DFT results

formula & space group & theory & result \\
\hline
tetragonal Zr2Ga & I4/mcm & DFT (r2SCAN) & V_zz at the Zr nucleus 9.06 ×10²¹ V/m²; η of the EFG at Zr 0.13; absolute value of the nuclear quadrupole coupling constant of zirconium 38.6 MHz; highest ν_NQR(Zr) 11.5 MHz; V_zz at the Ga nucleus 7.48 ×10²¹ V/m²; η of the EFG at Ga 0.00 \\
trigonal LiSrBiCl6 & P-31c & r2SCAN+rVV10 & V_zz at the Cl nucleus 9.56 ×10²¹ V/m²; η of the EFG at Cl 0.65; absolute value of the nuclear quadrupole coupling constant of chlorine 18.9 MHz; highest ν_NQR(Cl) 10.1 MHz \\
trigonal La2O2(CN2) (lanthanum oxycyanamide) & P-3m1 & DFT (r2SCAN) & V_zz at the O nucleus -0.45 ×10²¹ V/m²; η of the EFG at O 0.00; absolute value of the nuclear quadrupole coupling constant of oxygen 0.277 MHz; highest ν_NQR(O) 0.083 MHz; V_zz at the N nucleus 1.31 ×10²¹ V/m²; η of the EFG at N 0.00 \\
orthorhombic CsGd2CuS4 & Cmcm & r2SCAN+rVV10 & V_zz at the Cs nucleus -5.38 ×10²¹ V/m²; η of the EFG at Cs 0.72; absolute value of the nuclear quadrupole coupling constant of cesium 0.447 MHz; highest ν_NQR(Cs) 0.090 MHz; V_zz at the Gd nucleus 2.58 ×10²¹ V/m²; η of the EFG at Gd 0.02 \\
orthorhombic SrAg2ZrF8 & Pmmm & DFT (r2SCAN) & V_zz at the Ag nucleus 4.30 ×10²¹ V/m²; η of the EFG at Ag 0.39; V_zz at the Sr nucleus 6.88 ×10²¹ V/m²; η of the EFG at Sr 0.92; absolute value of the nuclear quadrupole coupling constant of strontium 50.7 MHz; highest ν_NQR(Sr) 7.85 MHz \\
monoclinic Ra2SrPaO6 & C2/m & DFT (r2SCAN) & V_zz at the Ra nucleus 13.1 ×10²¹ V/m²; η of the EFG at Ra 0.92; V_zz at the Sr nucleus -2.20 ×10²¹ V/m²; η of the EFG at Sr 0.15; absolute value of the nuclear quadrupole coupling constant of strontium 16.2 MHz; highest ν_NQR(Sr) 2.70 MHz \\
tetragonal HoCo2Si2 & I4/mmm & DFT (r2SCAN) & V_zz at the Co nucleus -3.67 ×10²¹ V/m²; η of the EFG at Co 0.00; absolute value of the nuclear quadrupole coupling constant of cobalt 37.3 MHz; highest ν_NQR(Co) 8.00 MHz; V_zz at the Si nucleus 1.95 ×10²¹ V/m²; η of the EFG at Si 0.00 \\
orthorhombic Ga4SnSe7 & Pmn2_1 & r2SCAN+rVV10 & V_zz at the Sn nucleus -14.4 ×10²¹ V/m²; η of the EFG at Sn 0.69 \\